Computed values

Li6C3Br2 in P21/c, temperature: 300 / Boltzmann equation in PET-MAD, on a structure that the potential relaxed and DFT didn't / average phonon broadening relative to mode frequency at room temperature from the BTE with a machine-learning force field 13.25 %
scandium rhodium zinc boride Sc2Rh5ZnB2 in P4/mbm, (100) face, outermost layer Rh, subsurface B and, on the other side, outermost layer RhZn, subsurface Rh / r2SCAN / mean surface energy γ 2.27 J m⁻² / isotropic part of the mean tensile surface stress 1.5 N/m